DFT results

Task: estimate the DFT (r2SCAN) result for BaScCu2Ge2 (#164).
Answer: volume 20.7 Å³/atom

Q: What does vdW-DF-C09 give for ZrSnS4 (#156) (superlattice with a 1 + 1 repeat)?
A: The volume is 22.1 Å³/atom.